First-principles data

Calculations on TiMnIrGe (space group F-43m, cubic) with DFT-HSE06 yield an ion-clamped dielectric constant of 18.6, a refractive index (RI) of 4.31, an optical birefringence of 0.000, a reflectance in the transparent region below the gap of 0.389 and an electronic polarizability α_e of 10.8 Å³ per formula unit.
Calculations on the (110) Ag₅Al₂ surface (space group I4/mmm, tetragonal) (film thickness 10.8 Å) with DFT-HSE06 (remark: doubtful: it includes the strain energy of another functional's geometry) yield a surface energy per unit area of 0.9 J m-2.